Computed values

Task: estimate the DFT-r2SCAN result for Mg₁₂N₃Sc₂ (space group R3̄m).
Answer: conventional cell volume (hexagonal axes) 948.1 Å³ and number of formula units Z 3

Task: estimate the r2SCAN+rVV10 result for In₄SSe₅ (space group C2/m).
Answer: volume of the unit cell 502.4 Å³ and number of formula units Z 2

Task: estimate the DFT-PBEsol result for As₂Mg₄PRb (space group P4/mmm).
Answer: volume of the unit cell 199.3 Å³ and number of formula units Z 1

Q: What does DFT-PBEsol give for Ag₅Br₂F₃ (space group C2/m)?
A: The volume of the unit cell is 349.4 Å³ and the number of formula units Z is 2.

Q: What does r2SCAN+rVV10 give for Bi₂Pb₂S₅ (space group Pnma)?
A: The cell volume V is 931.0 Å³, the number of formula units Z is 4 and the volume per atom is 25.86 Å³.

Q: What does WC give for As₃F₃Ga₄ (space group Cm)?
A: The unit cell volume is 375.9 Å³ and the number of formula units Z is 2.

Q: What does r2SCAN+rVV10 give for Cl₆Cu₂Pd (space group C2/m)?
A: The unit cell volume (Z = 2) is 398.7 Å³.

Task: estimate the DFT-PBEsol result for Cu₂Hf (space group P6/mmm).
Answer: volume of the conventional unit cell (3 atoms) 43.48 Å³ and volume per atom 14.49 Å³

Task: estimate the r2SCAN+D3(BJ)-ATM result for AgCdCu (space group I4mm).
Answer: volume of the conventional unit cell (Z = 2) 96.06 Å³

Task: estimate the DFT-HSE06 result for potassium yttrium tungstate (space group P4/nnc).
Answer: unit-cell volume (Z = 2) 355.9 Å³

Task: estimate the DFT-r2SCAN result for AlNi₂Si₃ (space group Pn3̄m).
Answer: unit cell volume 158.9 Å³, number of formula units Z 2 and volume per atom 13.24 Å³

Q: What does DFT-r2SCAN give for MoSTa (space group P4/nmm)?
A: The cell volume (Z = 2) is 103.0 Å³.